At the DFT-r2SCAN level, SmTaO4 in P2/c shows a vibrational entropy S_vib at T = 50 K of 7.8 J/(mol K), a vibrational entropy S_vib at T = 100 K of 31.2 J/(mol K), a vibrational entropy S_vib at T = 200 K of 79.8 J/(mol K), a vibrational entropy S_vib at T = 298 K of 120.6 J/(mol K), a vibrational entropy S_vib at T = 600 K of 210.6 J/(mol K) and a vibrational entropy S_vib at T = 1000 K of 283.2 J/(mol K). At the r2SCAN+rVV10 level, Ag2HgSiTeS3 in Cm shows a vibrational entropy S_vib at T = 50 K of 73.6 J/(mol K), a vibrational entropy S_vib at T = 100 K of 144.8 J/(mol K), a vibrational entropy S_vib at T = 200 K of 247.2 J/(mol K), a vibrational entropy S_vib at T = 298 K of 316.8 J/(mol K), a vibrational entropy S_vib at T = 600 K of 449.6 J/(mol K) and a vibrational entropy S_vib at T = 1000 K of 549.6 J/(mol K). At the r2SCAN+rVV10 level, UO2(O2)·4H2O in C2/c, #15 shows a vibrational entropy S_vib at T = 50 K of 24 J/(mol K), a vibrational entropy S_vib at T = 100 K of 70 J/(mol K), a vibrational entropy S_vib at T = 200 K of 162 J/(mol K), a vibrational entropy S_vib at T = 298 K of 241 J/(mol K), a vibrational entropy S_vib at T = 600 K of 423 J/(mol K) and a vibrational entropy S_vib at T = 1000 K of 588 J/(mol K). At the DFT-r2SCAN level, SnNb2O6 in C2/c, #15 shows a vibrational entropy S_vib at T = 50 K of 13.5 J/(mol K), a vibrational entropy S_vib at T = 100 K of 48.6 J/(mol K), a vibrational entropy S_vib at T = 200 K of 123.3 J/(mol K), a vibrational entropy S_vib at T = 298 K of 186.3 J/(mol K), a vibrational entropy S_vib at T = 600 K of 322.2 J/(mol K) and a vibrational entropy S_vib at T = 1000 K of 431.1 J/(mol K). According to DFT-r2SCAN, CuZn2(PO4)2 in P-1, #2 has a vibrational entropy S_vib at T = 50 K of 13 J/(mol K), a vibrational entropy S_vib at T = 100 K of 55 J/(mol K), a vibrational entropy S_vib at T = 200 K of 146 J/(mol K), a vibrational entropy S_vib at T = 298 K of 222 J/(mol K), a vibrational entropy S_vib at T = 600 K of 400 J/(mol K) and a vibrational entropy S_vib at T = 1000 K of 552 J/(mol K). According to r2SCAN+U, ZnNi2IrO6 in R3, #146 has a vibrational entropy S_vib at T = 50 K of 10 J/(mol K), a vibrational entropy S_vib at T = 100 K of 41 J/(mol K), a vibrational entropy S_vib at T = 200 K of 117 J/(mol K), a vibrational entropy S_vib at T = 298 K of 186 J/(mol K), a vibrational entropy S_vib at T = 600 K of 336 J/(mol K) and a vibrational entropy S_vib at T = 1000 K of 457 J/(mol K). According to DFT-r2SCAN, Nd4Si3S12 in R3c, #161 has a vibrational entropy S_vib at T = 50 K of 65 J/(mol K), a vibrational entropy S_vib at T = 100 K of 182 J/(mol K), a vibrational entropy S_vib at T = 200 K of 391 J/(mol K), a vibrational entropy S_vib at T = 298 K of 547 J/(mol K), a vibrational entropy S_vib at T = 600 K of 855 J/(mol K) and a vibrational entropy S_vib at T = 1000 K of 1091 J/(mol K). At the DFT-r2SCAN level, Li4BiRhO6 in C2 shows a vibrational entropy S_vib at T = 50 K of 12 J/(mol K), a vibrational entropy S_vib at T = 100 K of 47 J/(mol K), a vibrational entropy S_vib at T = 200 K of 139 J/(mol K), a vibrational entropy S_vib at T = 298 K of 224 J/(mol K), a vibrational entropy S_vib at T = 600 K of 408 J/(mol K) and a vibrational entropy S_vib at T = 1000 K of 554 J/(mol K).